compound, space group, case, functional, a [Å], c lattice constant [Å], ρ_calc [g/cc], mean nearest-neighbour distance [Å], smallest first-neighbour distance of molybdenum [Å], maximum distance from Mo to its first-shell neighbors [Å]
MoTa2W4, "R-3m, No. 166", +1.2% axial strain in the [0001] direction, r²SCAN, 4.494, 19.79, 17.17, 2.736, 2.756, 2.796